Calculated properties

Crystal  Symmetry  Theory  Offset of the lowest direct gap above the band gap calculated with DD-RSH-CAM [eV]
RbMoSbO6  Imma  DD-RSH-CAM with spin-orbit coupling  0.06
SrBiO3  P21/c  DD-RSH-CAM with spin-orbit coupling  0.91
layered perovskite Ca3Ti2O7  -  DD-RSH-CAM  0.06
LaY3S6  R-3  DD-RSH-CAM with spin-orbit coupling  0.00
Ca4N2S  Cmcm  DD-RSH-CAM  0.14
alpha-Bi2Ti4O11  -  DD-RSH-CAM with spin-orbit coupling  0.36
ZnBeTe2  P-4m2  DD-RSH-CAM with spin-orbit coupling  0.13
ordered Sr0.5Ca0.5Ta1.5Nb0.5Si4O14  P1  DD-RSH-CAM with spin-orbit coupling  0.02